## monoclinic TiTaGe2Si2 (C2)
PET-OMAD-S (machine-learned potential) results
lowest Γ-point phonon frequency excluding acoustic modes (imaginary reported as negative): 132.1 cm⁻¹

## trigonal SbSe (P-3m1)
r2SCAN+D4 results
ΔHf: -0.22 eV per atom

## YGaAl (Pnma)
r2SCAN meta-GGA results
interband contribution to ε2 at 3 eV: 20
interband contribution to ε2 at 5 eV: 7.5

## cubic AlW (Fd-3m)
SevenNet-0 (machine-learned potential) results
lowest Γ-point phonon frequency excluding acoustic modes (imaginary reported as negative): 113.2 cm⁻¹

## tetragonal Ag2CaGe2 (I4/mmm)
r2SCAN meta-GGA results
optical reflectivity R at 450 nm: 45 %
optical reflectivity R at 550 nm: 40 %
optical reflectivity R at 633 nm: 37 %
optical reflectivity R at 650 nm: 37 %

## rhombohedral Zn16PtY2 (R3m)
r2SCAN meta-GGA results
worst-axis ρ0λ: 22.9 ×10⁻¹⁶ Ω m²

## triclinic VAuP2Se6 (P1)
r2SCAN+rVV10 results
remark: with spin-orbit coupling
ΔE vs. competing phases: 34 meV/atom

## triclinic AuLa3S6 (P-1), (001) in-plane biaxial strain of -3.6%, no out-of-plane cell relaxation
DFT (PBEsol) results
lowest Γ-point phonon frequency excluding acoustic modes (imaginary reported as negative): 41.18 cm⁻¹

## monoclinic Tb(SO4)F·H2O (P2_1/c)
r2SCAN meta-GGA results
⟨q_Bader⟩(Tb): 2.38 e
⟨q_Bader⟩(H): 0.64 e
⟨q_Bader⟩(S): 4.12 e
⟨q_Bader⟩(O): -1.40 e
⟨q_Bader⟩(F): -0.80 e

## monoclinic Pb2K2Te2S (C2/m)
r2SCAN+rVV10 results
number of electrons in occupied 3p states per K atom: 6.0
centroid of the occupied K 3p PDOS (E_VBM = 0): -14.34 eV
number of electrons in occupied 6s states per Pb atom: 1.9
centroid of the occupied Pb 6s PDOS (E_VBM = 0): -7.82 eV
number of electrons in occupied 6p states per Pb atom: 1.8
number of electrons in occupied 5s states per Te atom: 1.8

## NiAl3 (Pmmm)
PBEsol+DMFT results
largest long-lived d-shell local moment in the paramagnetic state: 0.036 μ_B
largest instantaneous d-shell magnetic moment: 0.979 μ_B
quasiparticle mass enhancement: 1.097

## RhAsTe (P213)
r2SCAN meta-GGA results
E_above_hull: 8 meV/atom
energy of cohesion: 4.08 eV per atom
volumetric mass density: 8.50 g cm⁻³
spin-orbit-corrected formation energy per atom: -0.547 eV per atom
experiment: RhAsTe (pyrite-type derivative): density = 8.66 g/cm³ (298 K, X-ray density)

## AuCu on Cd2SeTe(110)
r2SCAN meta-GGA results
specific interface energy γi: 0.76 J m-2

## monoclinic Au2Pd3Sc2 (C2/m)
r2SCAN meta-GGA results
electric field gradient Vzz at Sc: 0.86 ×10²¹ V/m²
EFG asymmetry parameter η at the Sc site: 0.47
magnitude of CQ(Sc): 4.60 MHz
highest zero-field quadrupole resonance frequency of the Sc nuclei: 0.962 MHz

## monoclinic Ru2Ba4SO7 (C2/m)
DFT (PBEsol) results
electronic density of states near the Fermi level (within about 0.4 eV): 0.543 states/eV per atom
arithmetic mean of the Voigt and Reuss shear moduli: 42.76 GPa
E_Hill: 114.0 GPa
νH: 0.333
longitudinal wave velocity of the polycrystalline aggregate: 5.056 km/s
vt (polycrystal): 2.532 km/s

## tetragonal Al2ZnCu3 (P4/mmm)
r2SCAN meta-GGA results
remark: metallic, and in good metals electrons carry most of the heat
ratio of bulk to shear moduli (K/G): 2.72
longitudinal elastic wave velocity (vl): 5.51 km/s
transverse elastic wave velocity vt: 2.74 km/s
average sound speed v_avg: 3.07 km/s
θD: 392 K
κL,min: 1.1 W/(m K)

## Ca3SiO (Imma), interstitial Si, in the growth that favours it most
r2SCAN with HSE06 band edges results
formation energy at the VBM for charge state -2: 3.55 eV

## triclinic CdRbSbBr3Cl3 (P1)
DFT (PBEsol) results
⟨ε∞⟩: 3.477
isotropically averaged refractive index n(λ → ∞): 1.865

## trigonal VMoTe4 (P-3m1), biaxial ε∥ = +1%, (0001) plane
r2SCAN+rVV10 results
magnetic moment per atom: 0.17 μB/atom

## monoclinic zirconium(IV) oxide, substitutional C on the O site paired with substitutional Hf on the Zr site (C_O–Hf_Zr)
r2SCAN meta-GGA results
E(d = 4.63 Å) − E(nearest pair) for q = -2 (lowest found): -0.05 eV
E(d = 4.94 Å) − E(nearest pair) for q = -2 (lowest found): -0.04 eV

## cubic Nb3Al2C (100) deposited on monoclinic Nb2O5 (111)
r2SCAN+rVV10 with HSE06 band edges results
remark: this method failed a lab check: a barrier's change between two metals on one substrate
electron injection barrier: 0.24 eV
hole injection barrier: 3.87 eV

## trigonal Ga2NbTi3N2 (P3m1)
MACE-MPA-0 (machine-learned potential) results
elastic constant C44: 104.0 GPa
νH: 0.253
longitudinal wave velocity of the polycrystalline aggregate: 6.776 km/s
vt (polycrystal): 3.897 km/s
Debye temperature derived from elastic moduli: 543.4 K

## ZnBeGe2N4 (I-4), N vacancy
r2SCAN with HSE06 band edges results
zero-phonon line for hole capture in charge state 0: 2.55 eV
reorganisation energy λ for hole capture by a centre of charge 0: 0.54 eV
average phonon energy for hole capture in charge state 0: 64 meV
lower limit of the Huang-Rhys parameter for hole capture at q = 0: 8.4
classical hole capture barrier from the configuration coordinate diagram (initial charge 0): 1.87 eV
free-to-bound emission peak (radiative hole capture, initial q = 0): 2.01 eV

## rhombohedral PrKO2 (R-3m), calculated at 300 K
r2SCAN meta-GGA results
median speed of heat-carrying phonons along the lowest-κ direction: 2.1 km/s
median phonon scattering time for heat-carrying modes in the direction of poorest heat conduction: 13 ps

## tetragonal praseodymium monobismuthide (P4/mmm)
HSE06 hybrid DFT results
remark: 4f levels left out
calculated band gap Eg: 0.00 eV

## triclinic C2H9NO6P2 (P-1)
r2SCAN+rVV10 results
in-plane effective electron mass m*e,∥: 0.75 mₑ
density of states effective mass for electrons: 0.77 mₑ
effective density of states at the conduction band edge at 300 K: 1.7e+19 cm^-3
energy separation to the next conduction band: 0.64 eV
hole mass: 3.4 mₑ
effective mass of holes within the layers: 2.6 mₑ

## monoclinic Ti8C2N (C2/m)
r2SCAN meta-GGA results
ΔHf: -0.72 eV per atom

## monoclinic TiGeRuO6 (P2_1/c)
r2SCAN+U results
ΔHf: -2.10 eV per atom

## monoclinic HgBiF5 (C2/c)
r2SCAN meta-GGA results
density of states effective mass for electrons: 3.4 mₑ
effective density of states at the conduction band edge at 300 K: 1.6e+20 cm^-3
energy separation to the next conduction band: 0.81 eV
hole mass: 2.6 mₑ
mh* (DOS): 6.7 mₑ
NV (300 K): 4.4e+20 cm^-3

## orthorhombic AlZn2Ag (Pmm2)
r2SCAN meta-GGA results
calculated band gap Eg: 0.00 eV

## MgAg (Pnma)
r2SCAN meta-GGA results
ΔHf: -0.17 eV per atom
experiment: MgAg (Pm-3m): formation enthalpy = -9.2 kcal/mol, or -0.199 eV/atom (298 K)

## a-La2O3, substitutional Lu on the La site (Lu_La), average over sites, Fermi level at the valence band maximum, relative to hcp Lu and double-hcp La metals
r2SCAN meta-GGA results
remark: the same calculation in HSE06 failed its lab check; a learned potential made the glass
defect formation energy (q = +1): -0.43 eV
defect formation energy (q = 0): -0.38 eV
defect formation energy (q = -1): 3.03 eV